First-principles data

Task: estimate the MACE-MPA-0 (machine-learned potential) result for PtIn2 [Fm-3m].
Answer: unit cell volume (Z = 4) 271.9 Å³

Q: What does r2SCAN+U+rVV10 give for MnCl2·2H2O [C2/m]?
A: The cell volume is 227.5 Å³ and the number of formula units Z is 2.

Q: What does LC-ωPBE give for YLi3As2 [P-3m1]?
A: The unit-cell volume (Z = 1) is 102.1 Å³.

Q: What does PET-OMAD-S (machine-learned potential) give for CsCl-type PtSc?
A: The unit cell volume is 34.60 Å³, the number of atoms in the cell is 2 and the volume per atom is 17.30 Å³.

Task: estimate the PET-OMAD-S (machine-learned potential) result for B4 MgSe.
Answer: cell volume (Z = 2) 104.6 Å³ and volume per atom 26.15 Å³

Task: estimate the PBEsol result for Mn8P2Sb5As [Cm].
Answer: unit cell volume 495.9 Å³ and number of formula units Z 2

Task: estimate the PBEsol result for CuInSb [F-43m].
Answer: unit cell volume (Z = 4) 259.8 Å³

Task: estimate the HSE06 result for Cs2NaLaH6 [Fm-3m].
Answer: unit cell volume 873.6 Å³ and number of atoms in the cell 40

Q: What does r2SCAN give for Ga2Ba2O5 [C2/m]?
A: The volume of the unit cell (Z = 2) is 270.8 Å³ and the volume per atom is 15.05 Å³.

Q: What does SevenNet-l3i5 (machine-learned potential) give for TaGaSn2O6 [P4/mmm]?
A: The unit cell volume is 128.2 Å³ and the number of atoms in the cell is 10.

Q: What does SevenNet-l3i5 (machine-learned potential) give for InSnSb [P3m1]?
A: The unit cell volume (3 atoms) is 92.63 Å³.

Task: estimate the Stillinger-Weber (force field) result for Zn4Hg3S3Te4 [R3m].
Answer: unit cell volume (hexagonal axes) 1108 Å³ and number of atoms in the cell 42

Q: What does r2SCAN give for Ir2B3 [P6_3/mmc]?
A: The volume of the unit cell is 101.6 Å³ and the number of atoms in the cell is 10.

Task: estimate the r2SCAN result for CdAu4Pd7 [P-1].
Answer: volume of the unit cell 192.8 Å³ and number of formula units Z 1

Task: estimate the r2SCAN result for ε-Co [P4_132].
Answer: volume of the unit cell (20 atoms) 218.2 Å³ and volume per atom 10.91 Å³

Q: What does r2SCAN give for Hf5As4 [P6_3/mcm]?
A: The cell volume V is 328.5 Å³ and the number of atoms in the cell is 18.

Q: What does PBE+D3(BJ) give for In2S3 [R-3m]?
A: The unit cell volume (hexagonal axes, Z = 3) is 329.3 Å³ and the volume per atom is 21.95 Å³.

Q: What does PET-MAD-S 1.6 (machine-learned potential) give for Na2RbCsSeS [Pm]?
A: The unit cell volume is 366.4 Å³ and the number of formula units Z is 2.

Q: What does PBE+D3 give for Mg3P2 [Pn-3m]?
A: The unit cell volume (Z = 2) is 217.2 Å³ and the volume per atom is 21.72 Å³.

Task: estimate the r2SCAN+D3(BJ) result for Cd3N2 [P6_3/mmc].
Answer: conventional cell volume 161.0 Å³, number of formula units Z 2 and volume per atom 16.10 Å³

Q: What does r2SCAN give for Co2FeSi6 [I4/mmm]?
A: The unit-cell volume (18 atoms) is 227.7 Å³.

Q: What does PBE give for GeZn2O3 [P3m1]?
A: The volume of the unit cell is 82.47 Å³, the number of atoms in the cell is 6 and the volume per atom is 13.74 Å³.

Task: estimate the MACE-MPA-0 (machine-learned potential) result for PbSnGe2 [P-4m2].
Answer: conventional cell volume (4 atoms) 121.3 Å³

Q: What does r2SCAN+SOC give for SnRb2H6 [P-3m1]?
A: The unit cell volume is 144.2 Å³ and the number of formula units Z is 1.

Task: estimate the BEEF-vdW result for Cu3MoTi4 [P4/mmm].
Answer: unit cell volume 121.3 Å³, number of atoms in the cell 8 and volume per atom 15.17 Å³

Q: What does PET-OMATPES (a learned potential that was trained on r2SCAN), at its own relaxed structure and not DFT's give for ZnSeO3 [Pbca]?
A: The unit-cell volume is 538.0 Å³ and the number of formula units Z is 8.

Q: What does r2SCAN+U give for Fe2O3 [C2/c]?
A: The cell volume is 877.6 Å³, the number of formula units Z is 16 and the volume per atom is 10.97 Å³.

Q: What does HSE06+D3 give for YLuTe3 [R3m]?
A: The cell volume V (hexagonal axes) is 473.9 Å³ and the number of formula units Z is 3.

Q: What does MACE-MPA-0 (machine-learned potential) give for Al2Nb3 [P4/mbm]?
A: The unit-cell volume is 171.8 Å³ and the number of atoms in the cell is 10.

Q: What does SevenNet-0 (machine-learned potential) give for Rh3V [R-3m]?
A: The unit-cell volume (hexagonal axes) is 166.7 Å³ and the number of atoms in the cell is 12.

Q: What does PBE give for FeRu [R-3m] (remark: not the ground state)?
A: The volume of the unit cell (hexagonal axes, 6 atoms) is 76.64 Å³ and the volume per atom is 12.77 Å³.

Q: What does AM05 give for SnGaY [P6/mmm]?
A: The unit cell volume is 137.5 Å³, the number of atoms in the cell is 6 and the volume per atom is 22.91 Å³.